Computed values

NbLa3O7 in Cmcm, No. 63, 1s core orbital of oxygen by HSE06 hybrid DFT => binding energy from the valence band top 526.18 eV
HgAg4Ge2S7 in Cc, No. 9, 3d5/2 core orbital of silver by HSE06 hybrid DFT => binding energy from the valence band top 364.80 eV
cristobalite-like germanium diselenide in I-42d, No. 122, 3d5/2 core orbital of selenium by HSE06 hybrid DFT => binding energy from the valence band top 52.71 eV
Sr4IrO6 in R-3c, Ir 4f7/2 core level by HSE06 hybrid DFT => binding energy from the valence band top 60.10 eV
Ti4Sr3BaO12 in I4mm, No. 107, 2p core orbital of titanium, reference: titanium, in space group 194 by r2SCAN meta-GGA => binding energy from the valence band top 455.46 eV, binding energy shift 1.66 eV, initial state part of the shift -0.11 eV, screening part of the shift 1.78 eV
zavaritskite (bismuth oxyfluoride), 1s core orbital of oxygen, reference: IrO2, in space group 136 by r2SCAN meta-GGA => binding energy from the valence band top 527.95 eV, binding energy shift -2.05 eV, initial state part of the shift -3.06 eV, screening part of the shift 1.01 eV
kesterite-type CZTS, 2p3/2 core orbital of zinc by HSE06 hybrid DFT => binding energy from the valence band top 1018.70 eV
CoBiBa2O6 in I4/mmm, No. 139, 1s core orbital of oxygen by r2SCAN+U => binding energy from the valence band top 527.85 eV
chalcopyrite zinc germanium arsenide in I-42d, No. 122, 3d core orbital of arsenic, reference: arsenic, in space group 166 by r2SCAN meta-GGA => binding energy from the valence band top 40.73 eV, binding energy shift -0.97 eV, initial state part of the shift -1.20 eV, screening part of the shift 0.23 eV
SrGaO(BO3) in Pccn, Ga 2p3/2 core level by HSE06 hybrid DFT => binding energy from the valence band top 1111.97 eV
β-gallium selenide in P63/mmc, No. 194, 3d5/2 core orbital of selenium by HSE06 hybrid DFT => binding energy from the valence band top 53.49 eV
CuYBaSe3 in Cmcm, No. 63, 2p3/2 core orbital of copper by HSE06 hybrid DFT => binding energy from the valence band top 929.70 eV
YAG garnet, 3d core orbital of yttrium, reference: yttrium, in space group 194 by r2SCAN meta-GGA => binding energy from the valence band top 154.82 eV, binding energy shift -0.98 eV, initial state part of the shift -3.56 eV, screening part of the shift 2.57 eV
brannerite-type magnesium metavanadate in C2/m, No. 12, 1s core orbital of oxygen, reference: IrO2, in space group 136 by r2SCAN meta-GGA => binding energy from the valence band top 527.84 eV, binding energy shift -2.16 eV, initial state part of the shift -3.29 eV, screening part of the shift 1.13 eV
CaC2-type barium peroxide, 3d core orbital of barium, reference: barium, in space group 229 by r2SCAN meta-GGA => binding energy from the valence band top 779.10 eV, binding energy shift -1.40 eV, initial state part of the shift -3.47 eV, screening part of the shift 2.07 eV
orthorhombic perovskite strontium stannate in Pnma, No. 62, 1s core orbital of oxygen by HSE06 hybrid DFT => binding energy from the valence band top 526.38 eV